When AgFeInPd (No. 216) is calculated with DFT (PBEsol), the unit cell volume (Z = 4) is 254.4 Å³.
We ran r2SCAN meta-GGA on Fe$_{4}$O$_{5}$ (No. 63) and found that its unit cell volume is 351.4 Å³ and its number of formula units Z is 4.
We ran r2SCAN meta-GGA on NiRh$_{4}$ (No. 166) and found that its unit cell volume (hexagonal axes, 15 atoms) is 198.3 Å³.
When ClCuMgP (No. 123) is calculated with PET-OMat-S (machine-learned potential), the unit cell volume is 70.60 Å³, the number of formula units Z is 1 and the volume per atom is 17.65 Å³.
We ran r2SCAN+rVV10 on La2GeAt2 (P-3m1) and found that its unit cell volume is 195.1 Å³, its number of formula units Z is 1 and its volume per atom is 39.02 Å³.
We ran HSE06 hybrid DFT on F$_{3}$K$_{3}$O$_{3}$Te (No. 146) and found that its unit cell volume (hexagonal axes) is 526.7 Å³, its number of atoms in the cell is 30 and its volume per atom is 17.56 Å³.
When MgPt$_{2}$Si$_{2}$ (No. 12) is calculated with r2SCAN meta-GGA, the unit cell volume is 164.8 Å³ and the number of formula units Z is 2.
We ran r2SCAN meta-GGA on Li$_{2}$N$_{2}$SrZn (No. 166) and found that its unit cell volume (hexagonal axes, 18 atoms) is 250.7 Å³.